Simulation summary

We ran DFT (PBEsol) on Cs2RuCl2Br4 (I4/mmm) and found that its near-Fermi-level density of states (DOS, window half-width ≈ 0.2 eV) is 0.703 states/eV per atom, its near-E_F spin polarization is -99.89 % and its maximum local spin moment is 1.379 μ_B.
When MgZr3N (Pm-3m) is calculated with DFT (r2SCAN), the near-Fermi-level density of states (DOS, window half-width ≈ 0.2 eV) is 0.448 states/eV per atom.
When La₂Y₂Ge₂O (I4/mmm, no. 139) is calculated with LAK (remark: doubtful: the average over energy may be far from the value at the Fermi level itself, and can even change the other way), the near-Fermi-level density of states (DOS, window half-width ≈ 0.2 eV) is 0.937 states/eV per atom.
When BaSrMg₂In₆ (C222, no. 21) is calculated with hybrid DFT (HSE06), the near-Fermi-level density of states (DOS, window half-width ≈ 0.2 eV) is 0.252 states/eV per atom.